Computed values

| crystal | space group | method | result |
|---|---|---|---|
| Mg8Ag6Sn | R-3 | MACE-MPA-0 (machine-learned potential) | conventional cell volume (hexagonal axes) 974.4 Å³; number of atoms in the cell 45 |
| InBa₄O | I4₁/a, tetragonal | r2SCAN | cell volume V 1067 Å³; number of formula units Z 4; volume per atom 44.48 Å³ |
| wurtzite GaSb | P6₃mc, hexagonal | PBEsol | volume of the conventional unit cell 114.2 Å³; number of formula units Z 2 |
| NiAg₂NaF₆ | P1, triclinic | PBE+U | volume of the unit cell 143.3 Å³; number of atoms in the cell 10 |
| Ni₉CoFeMn | Amm2, orthorhombic | PET-OMat-S (machine-learned potential) | unit cell volume 265.2 Å³; number of formula units Z 2 |
| In₂SrP₂ | P6₃/mmc, hexagonal | r2SCAN | unit cell volume 264.1 Å³; number of atoms in the cell 10; volume per atom 26.41 Å³ |
| FeCu₂SbO₆ | P1, triclinic | r2SCAN+U | volume of the conventional unit cell (10 atoms) 106.2 Å³ |
| FeRu3Si4 | P4/mmm | r2SCAN | unit cell volume 94.88 Å³; number of atoms in the cell 8; volume per atom 11.86 Å³ |
| HfTeSe₂ | P2₁/m, monoclinic | r2SCAN+rVV10 | unit cell volume 202.2 Å³; number of atoms in the cell 8; volume per atom 25.28 Å³ |
| Sn₄CdK₂ | I-42m, tetragonal | r2SCAN | unit cell volume 529.8 Å³; number of formula units Z 2 |
| Al₄AgK₃O₈ | P2₁/c, monoclinic | r2SCAN+rVV10 | unit-cell volume (64 atoms) 867.8 Å³; volume per atom 13.56 Å³ |
| VNbK₂S₄ | P-6m2, hexagonal | r2SCAN | unit cell volume (8 atoms) 155.2 Å³; volume per atom 19.41 Å³ |